Calculated properties

CuVAsO₆ (No. 9) | DFT-PBEsol (remark: another spin order may be lower) | net magnetic moment: 1.00 μB per formula unit
Ti3Sn (Pm-3m) | DFT-PBE | net magnetic moment: 0.00 μB per formula unit
Mn₃TeO₆ (No. 148) | DFT (r2SCAN) | net magnetic moment: 0.00 μB per formula unit
PuAsSe (No. 129) | DFT (r2SCAN) | net magnetic moment: 0.00 μB per formula unit
SrCu₂O₂ (No. 12) | DFT (r2SCAN) | net magnetic moment: 0.00 μB per formula unit
Mo₃IrC₂ (No. 187) | DFT (r2SCAN) | net magnetic moment: 0.00 μB per formula unit
Ag₂NiF₆ (No. 136) | r2SCAN+U | net magnetic moment: 0.00 μB per formula unit
Ba₃Y₂Cu₂PtO₁₀ (No. 12) | DFT (r2SCAN) | net magnetic moment: 0.00 μB per formula unit
N₂S₅O₄I₄ (No. 5) | r2SCAN+D3 | net magnetic moment: 0.00 μB per formula unit
GdPdSb (No. 186) | DFT-PBE | net magnetic moment: 7.00 μB per formula unit
MnV₂C₂ (No. 55) | DFT-PBE | net magnetic moment: 0.00 μB per formula unit
LaPt₄In (No. 216) | r2SCAN+rVV10 | net magnetic moment: 0.00 μB per formula unit
Mg₂CdGa₂Sb₂Se₃ (No. 44) | DFT (r2SCAN) | net magnetic moment: 0.00 μB per formula unit
Cs2CdCrCl6 (P42/mnm) | DFT-PBE | net magnetic moment: 4.0 μB per formula unit
vacancy-ordered double perovskite Rb₂SnCl₆ (No. 225) | DFT (r2SCAN) | net magnetic moment: 0.00 μB per formula unit
Sc2MnRu3 (P-3m1) | mBEEF (remark: another spin order may be lower) | net magnetic moment: 2.95 μB per formula unit
TiCo₂Al₂ (No. 160) | DFT (r2SCAN) (remark: another spin order may be lower) | net magnetic moment: 1.88 μB per formula unit
AgHCO₃ (No. 2) | r2SCAN+D4 | net magnetic moment: 0.00 μB per formula unit
Co₂Ag₃Ni₃ (No. 38) | SCAN+rVV10 (remark: another spin order may be lower) | net magnetic moment: 5.54 μB per formula unit
Ce₂O₂S (No. 164) | r2SCAN+rVV10 (remark: the magnetic order is undecided) | net magnetic moment: 0.00 μB per formula unit
Hf₁₅Ti₁₆FeAl₁₆ (No. 164) | DFT (r2SCAN) | net magnetic moment: 0.00 μB per formula unit
Co₇Ni (No. 225) | DFT (r2SCAN) | net magnetic moment: 13.73 μB per formula unit
CsNa₂Ge₃S₆ (No. 2) | HSEsol | net magnetic moment: 0.00 μB per formula unit
Sc₃SnN (No. 221) | DFT (r2SCAN) | net magnetic moment: 0.00 μB per formula unit
W3Se2Br12 (P-1) | r2SCAN+rVV10 | net magnetic moment: 0.00 μB per formula unit
BaMnTaO5 (Pnma) | r2SCAN+U | net magnetic moment: 0.00 μB per formula unit
Cu₁₁S₈ (No. 160) | DFT (r2SCAN) | net magnetic moment: 0.00 μB per formula unit
V3(PO4)2 (Cmce) | hybrid DFT (HSE06) (remark: the magnetic order is undecided) | net magnetic moment: 0.00 μB per formula unit
Ta₆Nb (No. 148) | DFT (r2SCAN) | net magnetic moment: 0.00 μB per formula unit
Ag₂NiGaF₈ (No. 65) | hybrid DFT (HSE06) (remark: another spin order may be lower) | net magnetic moment: 1.00 μB per formula unit
Sr₃Ti₂VO₉ (No. 12) | r2SCAN+U | net magnetic moment: 0.00 μB per formula unit
BeFe₂Si (No. 225) | DFT (r2SCAN) | net magnetic moment: 1.34 μB per formula unit